Computed values

Calculations on F replacing Se in 2H-tungsten diselenide (at the chemical potential limit most favorable to the defect) with r2SCAN+rVV10 with HSE06 band edges yield a formation energy with the Fermi level at midgap of 1.96 eV. Calculations on a Ba vacancy in ordered Ba0.5Sr0.5O (R-3m, #166) (at the chemical potential limit most favorable to the defect) with r2SCAN with HSE06 band edges yield a formation energy with the Fermi level at midgap of 0.19 eV. With r2SCAN+rVV10 with HSE06 band edges, we obtain for As vacancy in CaAl2Si2-type BaMg2As2 (P-3m1) (in the growth that favours it most) (remark: further charges may be stable) a formation energy with the Fermi level at midgap of 0.84 eV. With r2SCAN with HSE06 band edges, we obtain for O replacing P in cobalt triphosphide skutterudite (at the chemical potential limit most favorable to the defect) a formation energy with the Fermi level at midgap of 2.00 eV. Calculations on an Al vacancy in AlLa3S7Zn (P6_3, #173) (at the chemical potential limit most favorable to the defect) with r2SCAN with HSE06 band edges (remark: further charges may be stable) yield a formation energy with the Fermi level at midgap of 2.54 eV. Calculations on Te vacancy in MgBe2Te3 (Cc) (site 4a at 0.36 0.23 0.63, in the growth that favours it most) with r2SCAN+rVV10 with HSE06 band edges (remark: further charges may be stable) yield a formation energy with the Fermi level at midgap of 3.31 eV. Calculations on Li replacing Ca in Ca2O20Si8Th (I422, #97) (at the chemical potential limit most favorable to the defect) with r2SCAN with HSE06 band edges (remark: further charges may be stable) yield a formation energy with the Fermi level at midgap of 0.42 eV. With r2SCAN+rVV10 with HSE06 band edges, we obtain for O replacing Se in silicon diselenide (P2_1/c, #14) (Wyckoff 4e, fractional coordinates (0.16, 0.03, 0.2), defect formation energy minimized over allowed chemical potentials) a formation energy with the Fermi level at midgap of 0.71 eV. With r2SCAN with HSE06 band edges, we obtain for Zr vacancy in ZrOS (P213) (in the growth that favours it most) a formation energy with the Fermi level at midgap of 4.54 eV. Calculations on Mg on Ga's site in Sr2GaAlSe5 (Cmc21) (in the growth that favours it most) with r2SCAN+rVV10 with HSE06 band edges (remark: further charges may be stable) yield a formation energy with the Fermi level at midgap of 0.43 eV. Calculations on Cl replacing O in holmium arsenate (I4_1/amd, #141) (at the chemical potential limit most favorable to the defect) with r2SCAN with HSE06 band edges yield a formation energy with the Fermi level at midgap of 2.30 eV. Calculations on Ni on Ta's site in Sr2YTaO6 (P21/c) (in the growth that favours it most) with r2SCAN with HSE06 band edges (remark: further charges may be stable) yield a formation energy with the Fermi level at midgap of 0.44 eV.